DFT (r2SCAN) run on In4Rh5Hf in P4/mmm, #123 finished: Fermi-level density of states = 0.50 per eV per atom
hybrid DFT (HSE06) run on HfCs3F7 in Cm, #8 finished: theoretical band gap Eg = 7.60 eV
DFT (r2SCAN) run on AuSiP in R3m, #160 (remark: signs depend on the cell's orientation) finished: electro-optic coefficient r33 = 1.04 pm/V, electro-optic coefficient r22 = -0.17 pm/V, electro-optic coefficient r13 = 0.16 pm/V, electro-optic coefficient r51 = 0.12 pm/V
DFT (r2SCAN) run on Er(SeO3)Cl in Pnma, (101) surface, ending in O (out of SeO) over Se (out of SeO) and Cl (remark: 4f levels left out) finished: energy of filled surface states above the top of the valence band = 0.76 eV, tensile surface stress τ averaged over in-plane directions = 0.8 N/m
DFT (r2SCAN) run on Cr2MgSe4 in Fd-3m, #227 finished: convex hull distance ΔE_hull = 0.0 meV atom⁻¹, cohesive energy = 3.72 eV/atom, density ρ = 4.79 g/cc
r²SCAN+rVV10 run on FeTb7I12 in R-3, #148 finished: electron eff. mass (ab plane) = 4.6 m_e, c-axis electron effective mass = 0.89 m_e
r²SCAN+SOC run on Mg3Cu8Zn in Cm, Pt substituting for Cu (site 3 of 4), 1 in 24 finished: electronic density of states near the Fermi level (within about 0.4 eV) = 0.354 states/eV per atom
r²SCAN+rVV10 run on Pm-3m ScPt3(100) on I4/mmm La2O2Te(102) finished: shortest distance across the interface = 2.28 angstrom, interface dipole Δ = 2.34 eV